DFT results

With PBEsol, we obtain for the (100) surface of Co5Ag3 in Imm2 (6.6 Å film) a surface energy of 1.70 J/m². Calculations on the (100) facet of tetragonal Ir$_2$Mg$_2$Si in P4/mbm, tetragonal (slab thickness = 9.1 Å) with MACE-MPA-0 (machine-learned potential) yield a surface energy of 1.70 J/m². With r²SCAN+rVV10, we obtain for the (001) facet of orthorhombic La$_2$NiSb in Pnma, orthorhombic (La-terminated, with Sb beneath) a surface energy of 1.01 J/m². Calculations on the (110) facet of tetragonal Pd$_3$Sc$_2$Y in P4/mmm, tetragonal (slab thickness = 7.1 Å) with HSE06 (remark: doubtful: it includes the strain energy of another functional's geometry) yield a surface energy of 1.15 J/m².